First-principles data

Ba₃BiO in Pm3̄m, cubic, under biaxial strain of -1% in the (111) plane by vdW-DF3-opt1 → calculated Eg 0.00 eV
C₁₀H₄Br₄N₂ in P1̄, triclinic by r²SCAN+rVV10 → mean atoms-in-molecules (AIM) charge on C 0.23 e, mean atoms-in-molecules (AIM) charge on H 0.10 e, mean atoms-in-molecules (AIM) charge on N -1.29 e, mean atoms-in-molecules (AIM) charge on Br -0.04 e
CuSO4 in Pnma, (021) surface by DFT-r2SCAN → surface energy σ 0.50 J/m²
BaF₆Si in R3̄m, rhombohedral, holes by HSE06 + spin-orbit coupling → largest ratio of power factor to scattering time at 300 K 8.1 ×10¹⁰ W/(m K² s), largest ratio of power factor to scattering time at 600 K 18 ×10¹⁰ W/(m K² s), largest ratio of power factor to scattering time at 900 K 22 ×10¹⁰ W/(m K² s)
TiReSi4 in P4/mmm by DFT-r2SCAN → crystal density 7.22 g/cm³, energy relative to the most stable decomposition products 85 meV atom⁻¹, cohesion energy 5.53 eV atom⁻¹, density of states at the Fermi energy 0.22 per eV per atom
Cd₄Cs₂KP₄Rb in C2/m, monoclinic by DFT-PBEsol → CBM effective mass 0.04 m_0
alumotantite (AlO₄Ta) by DFT-r2SCAN → bulk modulus K 262 GPa
CuIn₆Rh₅ in P2/m, monoclinic by DFT-r2SCAN → 11 component of the elastic stiffness tensor in Voigt notation 243 GPa, 12 component of the elastic stiffness tensor in Voigt notation 133 GPa, 13 component of the elastic stiffness tensor in Voigt notation 91.9 GPa, 22 component of the elastic stiffness tensor in Voigt notation 215 GPa, 23 component of the elastic stiffness tensor in Voigt notation 127 GPa, 33 component of the elastic stiffness tensor in Voigt notation 246 GPa
LiCdSeI in R3m by PET-OMat-S (machine-learned potential) → cell volume per atom 31.3 Å³ per atom
HfMnO₃ in R3̄, rhombohedral by DFT-HSE06 → calculated Eg 4.79 eV
AlHf₂Zr in P4/mmm, tetragonal by DFT-r2SCAN → avg. Bader vol. (Hf) 20.4 Å³, avg. Bader vol. (Zr) 18.6 Å³, avg. Bader vol. (Al) 22.4 Å³
wurtzite CuI in P63mc by r²SCAN+rVV10 and r²SCAN → position of the strongest Raman peak 141 cm^-1, Raman peak area percent (strongest line) 46, Raman efficiency (strongest line) 410 ×10⁻⁹ per cm per sr, total Raman scattering efficiency 890 ×10⁻⁹ per cm per sr, mean ε∞ 5.68 [observed: CuI (zincblende, F-43m): electronic permittivity = 5.5]